Computed values

Within SCAN, InAl2PAs2 (P3m1) (on the lattice of GaAl2PAs2) is found to have a CBM effective mass of 0.33 m0.
Within r²SCAN, an isolated sheet of SnSeTe (keeping the MoSeTe lattice) is found to have a calculated band gap Eg of 0.00 eV.
Within r2SCANh, Lu2MgSnO6 (R3) is found to have a calculated band gap Eg of 5.09 eV.
Within r2SCAN+U, Co2Ge3O8 (R-3m) is found to have a calculated Eg^dir of 2.42 eV.
Within r²SCAN, BaGe (Cmcm, no. 63) is found to have a N(E) within ~0.2 eV of EF of 0.222 states/eV per atom, an average Fermi velocity of 3.709 10⁵ m/s, a ħω_p (directional average) of 1.823 eV and a (ρλ)_avg over directions of 72.08 10⁻¹⁶ Ω m².
SrSnS2 (Pm, no. 6) was studied in r²SCAN, where its formation energy per atom equals -1.46 eV/atom.
Within r²SCAN, Cu2NiO3 (Cccm) is found to have a largest local moment of 0.58 μ_B, a volume magnetization μ0M of 0.00 T and an energy by which FM order is favored over the best competing order of -33 meV per magnetic atom.
Within r2SCAN, averaged at 300 K, half-Heusler LiMgN is found to have a direction-averaged hole mass of 1.50 m0.
Within PBEsol, strontiofluorite (SrF2) (at 10 GPa) is found to have a lowest ω_opt(Γ) (< 0 if imaginary) of 275.9 cm-1, a mean phonon thermal conductivity κph at a temperature of 300 K of 23.01 W/mK and an orientation-averaged phonon thermal conductivity at 300 K for isotopically pure material of 23.10 W/mK. Measurements on SrF2 (Fm-3m) at ambient pressure find a thermal conductivity of 0.1 W/(cm K), or 10 W/(m K).
An isolated sheet of PbBr2 (Cmce, no. 64) (3L) was studied in HSE06@PBE, where its calculated band gap Eg equals 3.37 eV. Measurements on bulk PbBr2 (Pnma) find a band gap of 4.23 eV (from exciton spectrum).
Within r2SCAN+rVV10, Na2PtI6 (R3, no. 146) is found to have a formation energy per atom of -0.73 eV/atom.
Within r2SCAN+D4, tellurite (TeO2) is found to have a mass density of 5.73 g/cm^3 and an energy relative to competing phases of -59 meV per atom. In experiments on it, the density is 5.9 g/cm³ (orthorhombic, 298 K).
Within r²SCAN, PbReO3 (Imma, no. 74) is found to have a net spin moment of 0.00 μB/atom.
vacancy-ordered double perovskite Cs2SnCl6 was studied in r²SCAN, where its calculated band gap Eg equals 3.20 eV. When it is measured, the band gap is 3.9 eV (vacancy-ordered double perovskite).
Within r²SCAN, WVC2 (P-3m1, no. 164) is found to have a lowest ω_opt(Γ) (< 0 if imaginary) of 188.4 cm-1, a phonon contribution to the basal-plane electrical resistivity at 300 K of 31.92 uOhm cm, a c-axis resistivity due to electron-phonon scattering at 300 K of 29.62 uOhm cm, a total EPC strength λ of 0.726 and a 300 K electron mean free path of 2.753 nm.
Within HSE06, ferroelastic Pb3(PO4)2 is found to have a calculated band gap Eg of 4.78 eV.